Computed values

| Crystal | Space group | Case | Method | Remark | Result |
|---|---|---|---|---|---|
| 2D heterostructure LaOI/MoxW1−xS2 (x = 0.5) | - | - | r2SCAN+rVV10 with HSE06 band edges | - | conduction band discontinuity ΔE_c (positive if higher in LaOI) 1.51 eV |
| Ca2SnSiTe6 | P-1 | - | DFT-r2SCAN | - | magnetic moment per atom 0.00 μB per atom |
| Sc6AsN2S3 | C2/m, monoclinic | - | DFT-r2SCAN | - | electron occupation of the 3d subshell per scandium atom 1.7; occupied Sc 3d band center relative to the Fermi level -3.34 eV; electron occupation of the 4s subshell per arsenic atom 1.5; occupied As 4s band center relative to the Fermi level -11.66 eV; electron occupation of the 4p subshell per arsenic atom 4.0; occupied As 4p band center relative to the Fermi level -3.37 eV |
| AlTi3C | Cmcm, orthorhombic | - | DFT-r2SCAN | - | electron occupation of the 3d subshell per titanium atom 2.8; occupied Ti 3d band center relative to the Fermi level -1.80 eV; electron occupation of the 3p subshell per aluminum atom 2.6; occupied Al 3p band center relative to the Fermi level -2.18 eV; electron occupation of the 2p subshell per carbon atom 3.4; occupied C 2p band center relative to the Fermi level -3.43 eV |
| ordered Hg0.25Cd0.75Se | P-43m, cubic | cadmium vacancy defect, in the growth that favours it most | r2SCAN+rVV10 with HSE06 band edges | further charges may be stable | defect formation energy at mid-gap 1.77 eV |
| Pt2Nb3W3 | Pmm2, orthorhombic | - | PET-OMat-S (machine-learned potential) | - | K_0 239 GPa |
| ZnRu2W | Fm-3m, cubic | at 5 GPa | LAK | - | calculated E_g 0.00 eV |
| Ti2Mo2C3 | C2/m | - | DFT-PBEsol | - | lowest zone-center optical phonon frequency (negative if imaginary) 191.6 cm^-1 |
| ordered Ba0.75Ca0.25 | P-6m2, hexagonal | - | DFT-r2SCAN | - | mean atomic volume 59.2 Å³ per atom |
| Rb2ReBr4F2 | C2/m | - | r2SCAN+rVV10 | - | mean Bader charge on rubidium atoms 0.87 e; mean Bader charge on rhenium atoms 1.86 e; mean Bader charge on bromine atoms -0.54 e; mean Bader charge on fluorine atoms -0.72 e |
| Ru7Co | Fm-3m, cubic | - | DFT-PBEsol | - | formation enthalpy 0.14 eV/atom |
| GaAl3O6 | P-1 | - | DFT-r2SCAN | - | electron Fröhlich coupling constant 1.57; e⁻ polaron binding energy 146 meV; polaron effective mass m*_p (electron) 0.51 m₀; dimensionless Fröhlich hole–phonon coupling constant 4.92; polaronic binding energy of a hole 485 meV; effective LO phonon energy ħω_LO 91 meV |
| Ni5Co | P4/mmm, tetragonal | -0.8% uniaxial strain along [110] | DFT-r2SCAN | - | mean strain normal to the load axis 0.308 % |
| Cr2MnF8 | I-42m, tetragonal | - | r2SCAN+U | - | K_0 113 GPa |
| half-Heusler BiNiGd | - | at 300 K | DFT-r2SCAN | - | cubic anharmonic force as a percentage of the harmonic force at classical thermal displacements 15; four-phonon scattering as a percentage of all scattering of heat-carrying phonons 8; Wigner coherence term as a percentage of total κ_L 1 |
| Pt3Sr2Ge | R-3m, rhombohedral | - | DFT-r2SCAN | - | electron occupation of the 5d subshell per platinum atom 9.2; occupied Pt 5d band center relative to the Fermi level -3.35 eV; electron occupation of the 4s subshell per germanium atom 1.6; occupied Ge 4s band center relative to the Fermi level -9.01 eV; electron occupation of the 4p subshell per germanium atom 3.2; occupied Ge 4p band center relative to the Fermi level -3.62 eV |
| TiAgRbF6 | P312, trigonal | - | r2SCAN shifted to the HSE06 gap | - | threshold energy for direct absorption of 1 per micrometer 4.67 eV; calculated blueshift of the absorption onset from the bandgap 0.01 eV; threshold energy for direct absorption of 10 per micrometer 4.73 eV; direct absorption coefficient at 589 nm 0.00 per μm; maximum theoretical PV efficiency for a 0.5-micrometer-thick absorber (direct absorption only) 0.0 % |
| AuKS5 | Ibam, orthorhombic | sulfur vacancy defect, site 16k at 0.21 0.18 0.11 | r2SCAN with HSE06 band edges | further charges may be stable; From another starting structure this defect rearranged the whole cell, so a lower form exists, its energies are upper limits, and its levels may be wrong | number of unpaired electrons (q = +1) 1; number of unpaired electrons (q = 0) 0.00 |
| Cr3Hf3Si3H2 | Pmmn, orthorhombic | double counting: fixed, bands: r2scan, kelvin: 600 | r2SCAN+DMFT at 600 K with a fixed double counting | - | DMFT magnetic-ion character of the band-edge states (lesser of the two edge values, 0 if there is no gap or a broad band defines it) 0.00 % |
| Mg2AgSn2 | Cmmm | - | DFT-r2SCAN | - | calculated electronic band gap E_g with SOC included 0.00 eV |
| K3TaSeTe3 | R3m | - | DFT-HSE06 | - | calculated largest E_g near the Fermi energy 2.051 eV; calculated E_LUMO − E_HOMO 2.051 eV |
| Na3CoIn3O8 | R-3m | - | r2SCAN+U | - | density of states effective mass for electrons 1.5 m₀; conduction-band effective DOS at 300 K 4.8e+19 cm⁻³; separation between the lowest conduction band and the next one of the same spin 0.55 eV; energy of the opposite-spin conduction band minimum above the CBM 0.50 eV; hole mass 2.5 m₀; hole DOS effective mass 5.4 m₀ |
| Bi3PdZr5 | P6_3/mcm, hexagonal | - | DFT-r2SCAN | - | EFG V_zz (Pd) 2.02 ×10²¹ V/m²; palladium electric field gradient (EFG) asymmetry parameter 0.00; magnitude of the Pd quadrupole coupling constant 32.3 MHz; highest-frequency Pd NQR line 9.69 MHz; EFG V_zz (Bi) 8.55 ×10²¹ V/m²; bismuth electric field gradient (EFG) asymmetry parameter 0.17 |
| HfBa5N4F2 | Amm2, orthorhombic | - | DFT-r2SCAN | - | refractive index n_a (E ∥ a) 2.309; index of refraction for b-polarized light 2.378; refractive index for polarisation parallel to the c-axis 2.281 |
| Sc4P3S | Pm-3m | - | DFT-r2SCAN | - | 450 nm reflectance 36 %; 550 nm reflectance 34 %; 633 nm reflectance 33 %; 650 nm reflectance 33 % |
| Zn6ZrSc2 | P6/mmm, hexagonal | - | DFT-r2SCAN | - | elastic tensor component C11 204 GPa; elastic tensor component C12 49.0 GPa; elastic tensor component C13 56.9 GPa; elastic tensor component C33 132 GPa; elastic tensor component C44 64.0 GPa |
| HgInAsSe | R3m | (11-20) surface | r2SCAN+rVV10 | - | γ_surf 0.48 J/m2 |
| CaThSi2O7 | C2 | - | DFT-HSE06 | - | calculated smallest direct band-gap energy E_g,dir 6.39 eV; calculated electronic band gap E_g with SOC included 6.35 eV; calculated lowest direct bandgap including spin-orbit interaction 6.37 eV |
| AlCa5 | Pnma, orthorhombic | - | DFT-r2SCAN | - | mean atomic volume 38.3 Å³ per atom |
| AlMg2AgTe4 | I-42m, tetragonal | at 1.5 GPa | DFT-PBEsol | - | lowest zone-center optical phonon frequency (negative if imaginary) 30.92 cm^-1; one-third of the trace of the high-frequency dielectric tensor 7.045; static refractive index n(0) averaged over directions 2.654 |
| 3C-SiC | F-43m | electrons | HSE06 + spin-orbit coupling | - | maximum S²σ/τ at 300 K 7.7 ×10¹⁰ W/(m K² s); maximum S²σ/τ at 600 K 21 ×10¹⁰ W/(m K² s); maximum S²σ/τ at 900 K 38 ×10¹⁰ W/(m K² s) |
| AlPtZr | P-62m, hexagonal | - | DFT (LDA) | doubtful: the average over energy may be far from the value at the Fermi level itself, and can even change the other way | mean density of states in a window of roughly ±0.2 eV centred on E_F 0.680 states/eV per atom |